Crystal	Space group	System	Method	Remark	Surface electron affinity [eV]
YScAu2Ge2(11-20) surface	P3m1	thickness t = 8.7 Å	r2SCAN	-	4.0
Li2GeO3(1 1 0) surface	Cmc21	LiO-terminated, with LiGeO beneath, from the bulk band edges	HSE06	-	1.9
BaTi8O16	P-1	(010) surface, ending in Ba over 2 O, from the bulk band edges	r2SCAN+U	-	1.8
β-Sr2VO4(1 0 0) surface	-	O-terminated, with SrO beneath, from the bulk band edges	r2SCAN+U	The ionisation energy lies outside the usual range, so it may be wrong	2.2
BaAu2S2(0 0 1) surface	I41/amd	terminated by half a layer of BaS2, with 2 Au beneath, from the bulk band edges	HSE06	-	2.8
Ba2NCl(0001) surface	R-3m	terminated by half a layer of Cl, with Ba beneath, from the bulk band edges	r2SCAN+rVV10	-	3.5
C7H7NO5U	P-1	(01-2) surface, ending in H (out of O2H3) over O2H2 (out of O2H3) and C, from the bulk band edges	r2SCAN+rVV10	-	4.4
BaAg2Bi2(1 0 0) surface	P4/nmm	thickness t = 4.9 Å	r2SCAN+SOC	-	3.3
Gd(NO3)(OH)2(1 0 -1) surface	P21	terminated by half a layer of O, with N (out of NO), O (out of GdO), O, Gd (out of GdO), O (out of NO), H, H, half a layer of O and 2 O beneath, from the bulk band edges	r2SCAN+rVV10	-	4.4
Cd2Zn2Te3Se(3 0 -1) surface	C2	ZnTe-terminated, with Cd2TeSe beneath, from the bulk band edges	r2SCAN+rVV10	-	4.2
CaMg2S3(0 1 0) surface	Immm	thickness t = 5.4 Å	HSE06	-	1.8
Na2Ir(OH)6(1 1 1) surface	P-1	terminated by 3 H, with 3 O beneath, from the bulk band edges	r2SCAN+rVV10	-	2.7